Calculated properties

Crystal	System	Theory	Remark	Result	measured
Fm-3m Pt(111) on R-3m KNdTe2(10-14)	-	r2SCAN+rVV10 with HSE06 band edges	this method failed a lab check: a barrier's change between two metals on one substrate; 4f levels left out	electron injection barrier 0.74 eV; hole injection barrier 0.85 eV	-
tetragonal Ta2Se(001)/cubic InAs(110) contact	-	r2SCAN+rVV10 with HSE06 band edges	this method failed a lab check: a barrier's change between two metals on one substrate	electron injection barrier -0.63 eV; hole injection barrier 0.92 eV	-
NbIr on diamond(001)	-	r2SCAN with HSE06 band edges	this method failed its lab check	electron injection barrier 4.04 eV; hole injection barrier 1.26 eV	-
tetragonal CuMnAs(110)/trigonal CaO2H2(0001) contact	-	r2SCAN+rVV10 with HSE06 band edges	this method failed a lab check: a barrier's change between two metals on one substrate	electron injection barrier 2.17 eV; hole injection barrier 3.97 eV	-
amorphous AlNbO4 on InAs	-	r2SCAN with hybrid band edges	a learned potential made the glass; this method failed its lab check	conduction band offset (CBO, AlNbO4 relative to InAs) 2.671 eV; valence band offset (VBO, barrier for holes) 2.96 eV	-
Ag on Si(111)	-	r2SCAN with HSE06 band edges	-	electron injection barrier 0.67 eV; hole injection barrier 0.45 eV	Ag on Si: Schottky barrier for electrons 0.78 eV (298 K, n-type, zero bias), Schottky barrier for holes 0.54 eV (300 K, p-type)
In on InP(110)	-	r2SCAN with HSE06 band edges	this method failed a lab check: a barrier's change between two contacts on one III–V crystal; this method failed a lab check: a barrier's change between two nitrides or other such compounds on Si or Ge	electron injection barrier 0.45 eV; hole injection barrier 0.88 eV	In on InP: Schottky barrier for electrons 0.3 eV (n-type, approximate typical value)
1L WSe2 on a Ru(10-11) electrode	-	r2SCAN+rVV10 with HSE06 band edges	this method failed a lab check: a barrier's change between two contacts, against spectra	electron injection barrier 0.887 eV; hole injection barrier 0.863 eV	-
K(110) deposited on ZrO2-terminated BaZrO3(001)	-	r2SCAN+rVV10 with HSE06 band edges	-	electron injection barrier -0.07 eV	-
Pt_Co at the 7-fold CoSi2(001)/Si(001) interface	at a coverage of 1.69 × 10¹⁴ atoms cm⁻²	r2SCAN meta-GGA	an idealized interface; this method failed its lab check	electron injection barrier at the contact 0.43 eV; φB,p 0.34 eV	-
NbIr3 on AlN(0001)	-	r2SCAN with HSE06 band edges	this method failed its lab check	electron injection barrier 3.40 eV; hole injection barrier 2.21 eV	-
HfB2 on CdTe(001)	-	r2SCAN with HSE06 band edges	this method failed a lab check: a barrier's change between two contacts on one III–V crystal; this method failed a lab check: a barrier's change between two nitrides or other such compounds on Si or Ge	electron injection barrier 0.18 eV; hole injection barrier 1.06 eV	-
fcc Ac(100)/rhombohedral NaLuS2(10-14) contact	-	r2SCAN+rVV10 with HSE06 band edges	this method failed a lab check: a barrier's change between two metals on one substrate	electron injection barrier 0.423 eV; hole injection barrier 2.83 eV	-
Nb(110) deposited on tetragonal zirconia-type HfO2(001)	-	r2SCAN+rVV10 with HSE06 band edges	-	electron injection barrier 1.68 eV	-
Nb(110) deposited on tetragonal zirconia-type ZrO2(101)	-	r2SCAN+rVV10 with HSE06 band edges	-	electron injection barrier 1.38 eV	-
Sc on AlAs(110)	-	r2SCAN with HSE06 band edges	this method failed a lab check: a barrier's change between two contacts on one III–V crystal; this method failed a lab check: a barrier's change between two nitrides or other such compounds on Si or Ge	electron injection barrier 0.55 eV; hole injection barrier 1.44 eV	-